{"compound": "As5In6N", "space_group": "P31m", "system": "-1% (10-10) biaxial strain", "method": "r2SCAN", "cell volume per atom [Å^3/atom]": 25.5}
{"compound": "RuAs2(010) with a Hf2N2S(0001) overlayer", "method": "r2SCAN+rVV10", "work of separation W_sep [J m-2]": 0.535, "shortest interatomic distance across the interface [Å]": 1.93, "interfacial dipole shift [eV]": -0.565}
{"compound": "interface of Sr0.5Ca0.5SnO3 with LaAl0.25In0.75O3, strained to LaAl0.25In0.75O3 (001)", "method": "a dielectric-dependent hybrid + spin-orbit coupling", "remark": "this method failed a lab check: barrier for electrons", "conduction-band offset (LaAl0.25In0.75O3 minus Sr0.5Ca0.5SnO3) [eV]": 1.695}
{"compound": "Be7Co2Ga3Pt8", "space_group": "P4/mmm", "method": "r2SCAN", "remark": "the magnetic order is undecided", "net magnetic moment μ [μB per atom]": 0.00}
{"compound": "Y4Fe3Al16", "space_group": "P4/mmm", "system": "(001) surface", "method": "r2SCAN", "r2SCAN E_ads(N2, molecular) [eV]": -1.17}
{"compound": "Cu2ZnSnS4(100) with a BaO(100) overlayer", "method": "r2SCAN+rVV10", "shortest interatomic distance across the interface [Å]": 3.22}
{"compound": "YScPd2Ga2", "space_group": "P-3m1", "method": "r2SCAN", "number of electrons in occupied 4d states per Y atom": 1.9, "occupied Y 4d band center relative to the Fermi level [eV]": -2.31, "number of electrons in occupied 3d states per Sc atom": 1.8, "occupied Sc 3d band center relative to the Fermi level [eV]": -2.08, "number of electrons in occupied 4d states per Pd atom": 9.2, "occupied Pd 4d band center relative to the Fermi level [eV]": -3.46}
{"compound": "Ba2Fe(BO3)2", "space_group": "P-1", "method": "r2SCAN+U", "average on-site plus induced spin moment μ_s per Fe [Bohr magnetons]": 4}
{"compound": "AgAs4Cu3Sr2", "space_group": "P-4m2", "method": "r2SCAN", "Bader volume averaged over Sr sites [Å³]": 18.2, "Bader volume averaged over Cu sites [Å³]": 14.7, "Bader volume averaged over Ag sites [Å³]": 19.4, "Bader volume averaged over As sites [Å³]": 23.7}
{"compound": "BaHgS2", "space_group": "Pmc21", "method": "r2SCAN+rVV10", "∂E_g/∂p [meV/GPa]": 0.1, "calculated bandgap volume deformation potential α_V [eV]": 0.00, "calculated slope of the minimum direct gap vs. ln(V/V_0) [eV]": 0.04, "bulk modulus under hydrostatic loading [GPa]": 42.3}
{"compound": "B3KO6Zn", "space_group": "P-1", "method": "r2SCAN", "m_e* [m₀]": 0.59}
{"compound": "Cm ScAl3N4(010) [wurtzite (11-20)] on P3121 GeO2(10-10)", "method": "r2SCAN+rVV10", "shortest interatomic distance across the interface [Å]": 1.81, "interfacial dipole shift [eV]": -2.22}
{"compound": "Ca2NPtRu", "space_group": "P4/mmm", "method": "r2SCAN", "density of states at the Fermi energy [per eV per atom]": 0.39}
{"compound": "CaFe2O4-type strontium scandate", "system": "for T = 600 K", "method": "r2SCAN", "wavenumber below which modes carry 50% of the heat in a polycrystal with 100 nm grains [cm^-1]": 103, "wavenumber below which modes carry 90% of the heat in a polycrystal with 100 nm grains [cm^-1]": 290}
{"compound": "zinc telluride (ZnTe)", "space_group": "P6_3mc", "method": "r2SCAN", "formation energy per atom [eV per atom]": -0.57, "expt.": "ZnTe (F-43m): formation enthalpy -28.1 kcal/mol, or -0.609 eV/atom (298 K)"}
{"compound": "C11H6N2O", "space_group": "P2_1/c", "method": "r2SCAN+rVV10 shifted to the HSE06 gap", "energy at which direct absorption first reaches 1 per micrometre [eV]": 3.79, "calculated absorption onset relative to the band gap [eV]": 0.01, "energy at which direct absorption first reaches 10 per micrometre [eV]": 3.82, "coefficient of direct absorption for 589 nm light [per μm]": 0.00, "photovoltaic efficiency limit of a 0.5 μm film from direct optical transitions [%]": 0.3}
{"compound": "AgCuGa2O4", "space_group": "P-6m2", "system": "Cu_Ag, at the chemical potential limit most favorable to the defect", "method": "r2SCAN with HSE06 band edges", "E_form at the VBM (q = 0) [eV]": -0.07}
{"compound": "Cl2Hg2O2Sr", "space_group": "P2_1/c", "method": "r2SCAN + spin-orbit coupling", "spin splitting of the valence band [meV]": 0.00, "valence-band linear Rashba/Dresselhaus spin-splitting coefficient [eV Å]": 0.00, "conduction-band spin splitting Δ_c [meV]": 0.00, "conduction-band spin-splitting constant α [eV Å]": 0.00}
{"compound": "Zr2InC", "space_group": "R3m", "method": "AM05", "density of electronic states g(E) within roughly 0.2 eV on either side of the Fermi level [states/eV per atom]": 0.295, "mean Fermi speed [10⁵ m/s]": 5.245}
{"compound": "pentacopper silicide (Cu5Si)", "space_group": "P-62m", "method": "MN12-SX", "density of electronic states g(E) within roughly 0.2 eV on either side of the Fermi level [states/eV per atom]": 0.237}
{"compound": "AtO6RhSr", "space_group": "P312", "method": "r2SCAN shifted to the HSE06 gap", "energy at which direct absorption first reaches 10 per micrometre [eV]": 1.66, "photovoltaic efficiency limit of a 0.5 μm film from direct optical transitions [%]": 23.8}
{"compound": "AsSb2Sc4Te", "space_group": "P2/m", "system": "W_Sc (next to 2 As, 3 Sb and 1 Te), 1-in-16 replacement", "method": "SOGGA", "remark": "doubtful: it includes the strain energy of another functional's geometry", "substitutional energy [eV]": 4.27}
{"compound": "NbRh3(110) with a CoSi2(110) overlayer", "method": "r2SCAN+rVV10", "work of separation W_sep [J m-2]": 4.56, "shortest interatomic distance across the interface [Å]": 2.34, "ΔΦ (CoSi2 relative to NbRh3) [eV]": 0.65}
{"compound": "CMo2NTa2", "space_group": "Imm2", "method": "PET-OMat-S (machine-learned potential)", "B_0 [GPa]": 224}